Simulation summary

Q: What does r²SCAN+SOC give for holes in YSb3S6 in P21/m (remark: The undoped crystal's own electrons and holes change the coefficient by 10 μV/K or more up to 10¹⁸ per cm³ at 900 K, and the second set's often at heavier doping and lower temperature too. Those values hang on the gap, and on giving electrons and holes the same relaxation time. r2SCAN usually makes a gap too narrow. HSE06 gives these bands a gap of 1.49 eV)?
A: The thermopower S with 1e+18 carriers/cm³ at 600 K is 608 μV/K, the thermopower S with 1e+19 carriers/cm³ at 600 K is 410 μV/K, the thermopower S with 1e+20 carriers/cm³ at 600 K is 213 μV/K and the thermopower S with 1e+21 carriers/cm³ at 600 K is 37 μV/K.

Q: What does DFT (PBEsol) give for NbTiGe in P-62m?
A: The elastic tensor component C44 is 103.2 GPa, the Poisson's ratio (Voigt–Reuss–Hill average) is 0.291, the longitudinal wave velocity of the polycrystalline aggregate is 6.226 km/s, the transverse wave speed c_T in a polycrystalline solid is 3.380 km/s and the Debye temperature (elastic) is 444.8 K.

Task: estimate the r²SCAN+rVV10 result for P3121 GeO2(10-10) on R-3m MgCN2(01-12).
Answer: work per unit area to separate the interface into two free surfaces 1.23 J m⁻², shortest film–substrate distance 1.88 Å and interfacial dipole energy 1.01 eV

Task: estimate the DFT (r2SCAN) result for a neutral Pd vacancy in Rh2PdSb in I4/mmm (32-atom cell).
Answer: mean outward displacement of first-shell atoms from the defect site -0.047 Å and greatest distance moved by any host atom 0.051 Å

Task: estimate the LAK result for NiAu7 in Fm-3m.
Answer: formation energy per atom 0.1 eV per atom

Task: estimate the r²SCAN+SOC result for ZrNiSi in Pnma (remark: The undoped crystal's own electrons and holes change the coefficient by 10 μV/K or more up to 10²¹ per cm³ at 300 K, up to 10²¹ at 600 K and up to 10²¹ at 900 K, and the second set's often at heavier doping and lower temperature too. Those values, of which some even have their sign reversed, hang on the overlap, and on giving electrons and holes the same relaxation time. HSE06 gives these bands no gap).
Answer: intrinsic S at T = 300 K (DOS scattering model) 20 μV/K, intrinsic S at T = 600 K (DOS scattering model) 2 μV/K and intrinsic S at T = 900 K (DOS scattering model) -12 μV/K

Task: estimate the DFT (r2SCAN) result for RbPuMo2O8 in P-3m1.
Answer: magnitude of m_s(Pu) with SOC 4.16 μB and net spin magnetic moment including spin–orbit interaction 4.87 μB per formula unit

Q: What does DFT (r2SCAN) give for a-Fe₆₃Co₁₃W₁₀B₁₄ (at.%) (remark: a learned potential made the glass; this method failed its lab check)?
A: The lattice thermal conductivity at 300 K is 0.75 W/(m·K).